Compound & Symmetry & Functional & Remark & Result \\
\hline
D03 Mg$_{3}$Tb & - & r2SCAN & - & cell volume (16 atoms) 389.6 Å³; volume per atom 24.35 Å³ \\
beryllium magnesium telluride Be$_{4}$MgTe$_{5}$ & I-4m2 & PET-OMat-S+D3(BJ) (machine-learned potential) & - & volume of the unit cell 474.9 Å³; number of atoms in the cell 20 \\
Ti$_{2}$Mo$_{2}$CN & Pm & PBE & - & volume of the unit cell (6 atoms) 73.95 Å³; volume per atom 12.33 Å³ \\
InSbSi2Te6 & P312 & r2SCAN+rVV10 & - & unit cell volume 318.5 Å³; number of atoms in the cell 10; volume per atom 31.85 Å³ \\
NbHfSiN & R3m & GAM & doubtful: it relaxed to a cell whose proportions differ from the given one's by over 8% & unit cell volume (hexagonal axes, Z = 3) 165.9 Å³ \\
orthorhombic Ni$_{2}$Si & - & HSE06+D3 & - & conventional cell volume (Z = 4) 122.6 Å³ \\
In$_{2}$STe$_{2}$ & R3m & PBE+D3(BJ) & - & volume of the unit cell (hexagonal axes) 406.3 Å³; number of formula units Z 3 \\
Al$_{8}$Cd$_{16}$Ag$_{7}$NaS$_{32}$ & I-42m & r2SCANh & - & cell volume V (128 atoms) 2985 Å³; volume per atom 23.32 Å³ \\
magnesium boride Mg$_{2}$B$_{3}$ & C2/m & r2SCAN & doubtful: the cell's symmetry or starting geometry may have kept it from a lower structure & unit cell volume (Z = 2) 134.8 Å³ \\
cobalt zirconium carbide Co$_{4}$ZrC$_{4}$ & P4$_{2}$/nmc & PBE & - & cell volume (18 atoms) 159.7 Å³; volume per atom 8.870 Å³ \\
Y-Zr-Pt compound YZrPt$_{2}$ & Amm2 & PBEsol & - & volume of the unit cell 159.0 Å³; number of atoms in the cell 8 \\
TiIn & P4/mmm & r2SCAN & - & volume of the conventional unit cell 37.97 Å³; number of formula units Z 1 \\
SrHfSi3O9 & P-6c2 & r2SCAN & - & cell volume V (Z = 2) 380.3 Å³; volume per atom 13.58 Å³ \\
yttrium palladium zinc germanide YPdZnGe$_{2}$ & I-4m2 & PBEsol & - & volume of the conventional unit cell (10 atoms) 175.6 Å³; volume per atom 17.56 Å³ \\
calcium mercury oxide CaHgO$_{2}$ & R-3m & HSEsol & - & unit cell volume (hexagonal axes) 202.0 Å³; number of formula units Z 3 \\
fluorite CdF$_{2}$ & - & LDA & - & volume of the unit cell 147.2 Å³; number of formula units Z 4 \\
Ga$_{2}$AsN & P-4m2 & optB88-vdW & - & volume of the conventional unit cell (4 atoms) 69.98 Å³ \\
K2S & Fm-3m & PET-OMat (a learned potential that was trained on PBE), at its own relaxed structure and not DFT's & - & unit cell volume (Z = 4) 416.9 Å³ \\
lanthanum iridium indium telluride LaIrIn$_{2}$Te & P4/mmm & r2SCAN+rVV10 & - & volume of the unit cell 143.5 Å³; number of formula units Z 1 \\
beryllium platinum bromide BePtBr$_{4}$ & C2/c & HSE06+D3 & - & unit cell volume (Z = 4) 617.8 Å³ \\
ScRuSn2 & P4/nmm & r2SCAN & - & volume of the conventional unit cell (8 atoms) 167.4 Å³ \\
yttrium neptunium hydride YNp$_{3}$H$_{8}$ & Pm-3m & LDA & - & volume of the unit cell 133.7 Å³; number of formula units Z 1; volume per atom 11.14 Å³ \\
Fe$_{4}$AsP$_{3}$Se$_{4}$ & P1 & HSE06 & - & volume of the conventional unit cell 173.3 Å³; number of formula units Z 1 \\
zinc selenide ZnSe & P3m1 & r2SCAN & - & unit-cell volume (Z = 8) 363.9 Å³ \\
ZnIn2O4 & R3m & r2SCAN+D3(BJ) & - & unit cell volume (hexagonal axes) 271.7 Å³; number of atoms in the cell 21 \\
In3AlSb3As & Pmmm & PBE & - & cell volume V 212.0 Å³; number of formula units Z 1; volume per atom 26.50 Å³ \\
K$_{2}$CaC$_{2}$O$_{6}$ & R-3m & MS2 & - & volume of the conventional unit cell (hexagonal axes, 33 atoms) 455.1 Å³ \\
yttrium chromium germanide YCr$_{6}$Ge$_{6}$ & P6/mmm & MACE-MPA-0 (machine-learned potential) & - & volume of the unit cell 188.0 Å³; number of atoms in the cell 13 \\
Mg$_{4}$N$_{2}$Se & Cmcm & PBEsol & - & unit cell volume 390.8 Å³; number of atoms in the cell 28; volume per atom 13.96 Å³ \\
tin silicide SnSi$_{2}$ & P3m1 & SCAN & - & unit cell volume (Z = 4) 293.9 Å³ \\
Sc2ZnPd & Fm-3m & r2SCAN & - & cell volume V (Z = 4) 290.9 Å³ \\
La-Au-Zn-Ga compound LaAuZn$_{2}$Ga & Imm2 & r2SCAN & - & cell volume V (10 atoms) 201.1 Å³ \\